La3(BO3)S3 (P-1)
functional: r2SCAN
cell volume V: 384.0 Å³
number of atoms in the cell: 20
volume per atom: 19.20 Å³

2H-SiGe
functional: r2SCAN
cell volume V: 85.13 Å³
number of atoms in the cell: 4

monoclinic CoIrP4 (P2_1)
functional: r2SCAN
cell volume V (12 atoms): 170.3 Å³

monoclinic Na2YBiTe4 (P2/m)
functional: PET-OMAD-S+D3(BJ) (machine-learned potential)
cell volume V: 235.4 Å³
number of atoms in the cell: 8
volume per atom: 29.42 Å³